Computed values

PBE+D3(BJ) predicts that an isolated sheet of monoclinic WSeTe in Pm (N = 2 layers) has a cleaving energy of 0.60 J/m^2.
r2SCAN+rVV10 gives a sheet of CdCl2 in P-4m2 (2 layers) (remark: doubtful: the cell may not be fully relaxed) a cleaving energy of 0.22 J/m^2.
rVV10 predicts that an isolated sheet of monoclinic ordered GaSe$_{0.75}$S$_{0.25}$ in Cm (N = 2 layers) has a cleaving energy of 0.31 J/m^2.
DFT (LDA) predicts that an isolated sheet of 3R-MoSSe in R3m (1-layer) has a cleaving energy of 0.30 J/m^2.
PBE+D3(BJ) gives a sheet of 1T-TiSe2 in P-3m1 (4 layers) a cleaving energy of 0.62 J/m^2.
PET-MAD-S 1.6+D3(BJ) (machine-learned potential) predicts that a sheet of InGaS2 in P3m1 (3 layers) has a cleaving energy of 0.31 J/m^2.
rev-vdW-DF2 predicts that a sheet of rhombohedral GeSe in R3m (3 layers) has a cleaving energy of 0.92 J/m^2.
PET-OMAD-S+D3(BJ) (machine-learned potential) predicts that an isolated sheet of monoclinic Hf$_2$ZrS$_6$ in C2/m (1-layer) has a cleaving energy of 0.66 J/m^2.
PBE+D3(BJ) predicts that a sheet of WMoTe4 in Pmn21 (2 layers) has a cleaving energy of 0.59 J/m^2.
PBE+D3(BJ) gives an isolated sheet of monoclinic ordered Hf$_{0.5}$Ti$_{0.5}$SeTe in P2/m (N = 2 layers) a cleaving energy of 0.55 J/m^2.
PBE+D3(BJ) gives an isolated sheet of trigonal ZrSeTe in P3m1 (1-layer) a cleaving energy of 0.48 J/m^2.
rev-vdW-DF2 gives an isolated sheet of α-PbO (N = 2 layers) a cleaving energy of 0.29 J/m^2.